DFT results

1. BaPtWO6 (P312): GGA-PBEsol cell volume (Z = 1) 136.3 Å³
2. trigonal Hf<sub>2</sub>ZrS<sub>2</sub>Se<sub>4</sub> (P3m1, trigonal): DFT-LDA unit cell volume (Z = 1) 203.0 Å³
3. monoclinic NpNaCsTe<sub>3</sub> (P2<sub>1</sub>/m, monoclinic): r²SCAN+rVV10 unit-cell volume 471.7 Å³, number of formula units Z 2
4. hexagonal In<sub>2</sub>PBr (P-6m2, hexagonal): DFT-LDA cell volume V (8 atoms) 254.6 Å³
5. β-AuTi<sub>3</sub> (Pm-3n, cubic): MS-PBEl conventional cell volume 131.8 Å³, number of formula units Z 2
6. cubic CoRuW<sub>6</sub> (Pm-3, cubic): PET-OMat-S (machine-learned potential) cell volume (Z = 1) 122.9 Å³, volume per atom 15.36 Å³
7. Cs2Co2O5 (Aea2): r²SCAN+U cell volume 772.9 Å³, number of atoms in the cell 36, volume per atom 21.47 Å³
8. tetragonal BeCa<sub>2</sub>N<sub>2</sub> (I4/mmm, tetragonal): PET-MAD-S 1.6 (machine-learned potential) unit-cell volume (10 atoms) 144.7 Å³
9. cubic SnCuZr<sub>6</sub> (Pm-3, cubic): DFT-LDA cell volume (Z = 1) 159.8 Å³
10. La3Al2 (Immm): r²SCAN unit cell volume (Z = 2) 292.4 Å³
11. monoclinic SnGaBa<sub>2</sub>As (P2<sub>1</sub>/m, monoclinic): GGA-PBEsol cell volume V (10 atoms) 344.3 Å³
12. orthorhombic Ga<sub>3</sub>TlO<sub>6</sub> (Pna2<sub>1</sub>, orthorhombic): r²SCAN unit cell volume (40 atoms) 452.8 Å³